Q: What does r²SCAN+rVV10 with HSE06 band edges give for a monoclinic V2O5(001)/rhombohedral ScCl3(0001) heterostructure?
A: The valence-band edge of the film above that of the substrate is -0.876 eV and the conduction-band edge of the film above that of the substrate is -3.19 eV.